compound; space group; theory; result
Li4Cl3Br; R-3m; PET-OMat-S (machine-learned potential); "conventional cell volume (hexagonal axes) 431.6 Å³; number of formula units Z 3; volume per atom 17.98 Å³"
Zr4Sn2CN; P-3m1; r2SCAN; "conventional cell volume (8 atoms) 141.4 Å³; volume per atom 17.68 Å³"